Computed values

r2SCAN gives U3Si2C2 (space group I4/mmm) a Drude plasma frequency of 2.37 eV, a r.m.s. Fermi speed of 2.67 ×10⁵ m/s, a ρ0λ product of 27.3 ×10⁻¹⁶ Ω m², a lowest plasma frequency ωp of 1.30 eV, a maximum plasma energy ħω_p of 2.75 eV and a figure of merit ρλ along the optimal transport axis of 21.6 ×10⁻¹⁶ Ω m².

optB88-vdW predicts that WGe2 (space group I4/mmm) (+1% uniaxial strain along [110]) has a lowest optical phonon frequency at Γ (imaginary shown as negative) of 142.9 cm^-1.

r2SCAN+U+rVV10 shifted to the HSE06 gap gives RbCo2SnCl8 (space group R-3) a RI (long-wavelength limit) of 1.93, an ε∞ of 3.74, a refractive index at a wavelength of 589 nm of 2.08, a long-wavelength birefringence of 0.019, a refractive-index anisotropy at 589 nm of 0.028 and an absorption threshold for vertical transitions at α = 1 μm⁻¹ of 2.33 eV.

r2SCAN+DMFT at 600 K with a fixed double counting predicts that Sr2NiPd6 (space group R-3m) (double counting: fixed, bands: r2scan, kelvin: 600) has a percentage of magnetic-ion-derived states at the poorer edge of the DMFT gap Eg, reported as 0 if Eg is zero or set by a wide band of 0.00 %.

r2SCAN with HSE06 band edges predicts that antisite neodymium on the strontium sublattice in double perovskite Sr2NdTaO6 (remark: further charges may be stable) has a zero-phonon line (ZPL) for hole capture at q = 0 of 4.91 eV, a reorganization energy for hole capture by the q = 0 defect of 0.86 eV, a mean energy of the phonons coupled to hole capture by a centre of charge 0 of 78 meV, a lower-bound Huang-Rhys factor for capture of a hole by the defect with charge 0 of 11.1, a classical barrier for nonradiative hole capture in charge state 0 of 4.73 eV and a photoluminescence peak energy for radiative recombination of a valence-band hole with the defect in charge state 0 of 4.05 eV.

HSE06 gives A15 Cr3Si (-3.6% biaxial strain in the (110) plane, other dimensions held) a lowest optical phonon frequency at Γ (imaginary shown as negative) of 240.8 cm^-1.

r2SCAN gives Ta3Fe (space group P4/mmm) an imaginary part of the interband dielectric function at 3 eV of 18 and an imaginary part of the interband dielectric function at 5 eV of 12.

PBEsol predicts that Mo7Al (space group Cmmm) (remark: without LO-TO splitting) has a highest optical phonon frequency at Γ of 361 cm^-1.

r2SCAN predicts that MgOs2O6 (space group P42/mnm) (temperature: 300, grain: 50) has a proportion of heat-carrying phonon scattering due to four-phonon interactions in an r2SCAN BTE calculation at 300 K of 2.3 %, a κ-weighted median phonon MFP (r2SCAN, BTE, 300 K) of 93.6 nm and a bulk-normalised phonon thermal conductivity κph/κph,bulk at grain size d = 50 nm and T = 300 K (r2SCAN) of 38 %.

r2SCAN shifted to the HSE06 gap gives RbCd(CO3)F (space group P-6c2) an absorption threshold for vertical transitions at α = 1 μm⁻¹ of 5.79 eV, a computed absorption onset relative to the band gap of 0.79 eV, an absorption threshold for vertical transitions at α = 10 μm⁻¹ of 6.58 eV, a direct optical absorption coefficient α at λ = 589 nm of 0.00 per μm and a theoretical maximum power conversion efficiency of a 0.5 μm thick solar cell from direct absorption of 0.0 %.

HSE06 predicts that Na2Tl2IrO6 (space group C2/m) has a computed Eg (one spin channel) of 1.54 eV.

r2SCAN gives Eu2Cu(SO4)2(TeO3)2 (space group P-1) a magnetic moment per atom of 0.62 μ_B/atom.

r2SCAN gives LaYNi2B2N2 (space group P4mm) an elastic constant C11 of 258 GPa, an elastic constant C12 of 142 GPa, an elastic constant C13 of 119 GPa, an elastic constant C33 of 277 GPa, an elastic constant C44 of 89.1 GPa and an elastic constant C66 of 129 GPa.

r2SCAN gives Y6NiRh5 (space group Cmmm) a small-sphere absorption in water over the 400–700 nm range of 23 μm²/μm³ and a small-sphere absorption in water over the 700–1350 nm range of 6.2 μm²/μm³.

r2SCAN gives ordered Sr0.75Ca0.25CuO2 (space group Pmmm) (remark: In frozen waves, with the same functional and other k-points, the mode nearest to the one at 484 cm⁻¹ lies at 505, so that frequency is doubtful) a volumetric elastic modulus of 120 GPa.

r2SCAN+rVV10 predicts that ordered CdTe0.75Se0.25 (space group R3m) has an average on-site IFC (Cd) of 80 N/m, an average on-site IFC (Te) of 109 N/m and an average on-site IFC (Se) of 96 N/m.

r2SCAN predicts that Na3Sc3ZrS8 (space group R-3m) has a Zr–S nearest-neighbor distance of 2.58 Å, a Sc–S nearest-neighbor distance of 2.59 Å and a Na–S nearest-neighbor distance of 2.87 Å.

r2SCAN+U ΔSCF, scaled to measurement predicts that Na2CaP2O7 (space group P-1) has an estimated lowest 4f→5d absorption energy of Ce³⁺ of 4.00 eV.

r2SCAN gives Sr2PH (space group P2_1/c) an electric field gradient Vzz at P of -0.77 ×10²¹ V/m², an EFG asymmetry parameter η at the P site of 0.86, an electric field gradient Vzz at H of -0.102 ×10²¹ V/m², an EFG asymmetry parameter η at the H site of 0.78, a magnitude of CQ(H) of 0.0071 MHz and a highest zero-field quadrupole resonance frequency of the H nuclei of 0.0067 MHz.

Experiment gives NiP2 (C2/c) an optical gap of 0.73 eV (300 K, direct). r2SCAN0 gives monoclinic NiP2 (space group C2/c) (on the r2SCAN structure) a computed direct band gap of 2.32 eV.

r2SCAN gives rhombohedral PuGa3 a largest sphere-integrated spin magnetic moment of 4.95 μB.

r2SCAN+rVV10 predicts that C15H11NO4S (space group P-1) has a volume per atom of 9.6 Å³ per atom.

r2SCAN gives Hf3N2 (space group R-3c) an ε′(633 nm) of 1.0 and an absorptive part ε2 of the complex permittivity for 633 nm light of 13.

r2SCAN gives HfTiAg2Ge4 (space group P4mm) an ε′(633 nm) of -2.7 and an absorptive part ε2 of the complex permittivity for 633 nm light of 26.

HSE06+D3 predicts that a nanosheet of GeSbTe3 (space group R-3) (1 layer) has an E_vac − E_CBM of 4.01 eV.

PBEsol+DMFT at 600 K with a fixed double counting predicts that NbFeC2 (space group R-3m) (double counting: fixed, bands: pbesol, kelvin: 600) has a percentage of magnetic-ion-derived states at the poorer edge of the DMFT gap Eg, reported as 0 if Eg is zero or set by a wide band of 0.00 %.

r2SCAN+D3(BJ) gives POFCl2 (space group P21/c) (at 8 GPa) a lowest optical phonon frequency at Γ (imaginary shown as negative) of 78.24 cm^-1.

r2SCAN gives Sc3AgC (space group R-3c) a resistivity–mean free path product along the worst axis of 29.2 ×10⁻¹⁶ Ω m² and a spin polarization of the current of 22 %.

r2SCAN+rVV10 and r2SCAN predicts that Bi2MgTe4 (space group R-3m) has a Fröhlich α (holes) of 0.732, a polaron binding energy Ep (holes) of 13 meV, a polaron mass for holes of 0.44 m_e and a mean polar LO phonon energy of 17 meV.

vdW-DF2 predicts that spherocobaltite (CoCO3) (remark: in its own antiferromagnetic order) has a magnetic moment per atom of 0.00 μ_B/atom.

strained cells' levels (r2SCAN, without spin-orbit coupling) gives Th2Se5 (space group Pbcn) a hole deformation potential Ξh of 5.5 eV.

r2SCAN predicts that the 99Ru Mössbauer spectrum of Ni9RuAl2 (space group P4/mmm) has an isomer shift (IS) at the Ru site relative to Ru metal of -0.03 mm/s, a quadrupole coupling eQV_zz at the Ru site of 0.10 mm/s, an electric field gradient Vzz at Ru of 1.25 ×10²¹ V/m² and an EFG asymmetry parameter η at the Ru site of 0.00.